Simulation summary

SrNi₂P₄ (Fddd, orthorhombic) by r²SCAN => cell volume V (Z = 8) 933.5 Å³
BaSnO3 (I4/m) by r²SCAN => unit cell volume 674.0 Å³, number of formula units Z 8
tetragonal Ruddlesden-Popper Sr₃Hf₂O₇ by revPBE => volume of the conventional unit cell (Z = 2) 367.2 Å³
InAlTe₃ (P6₃/mmc, hexagonal) by PET-OMat-S (machine-learned potential) => conventional cell volume 324.8 Å³, number of atoms in the cell 10
ordered Mg₀.₅Zn₀.₅CuAs (P4mm, tetragonal) by HSE06 => unit-cell volume (6 atoms) 97.02 Å³
MgCd₃Te₄ (Pm-3m, cubic) by rSCAN => unit cell volume 223.0 Å³, number of formula units Z 1
BaTi₂P₂ (I4/mmm, tetragonal) by LDA => cell volume (10 atoms) 206.3 Å³
ordered Cd₀.₄Zn₀.₆O (C2, monoclinic) by r²SCAN => volume of the unit cell 267.8 Å³, number of atoms in the cell 20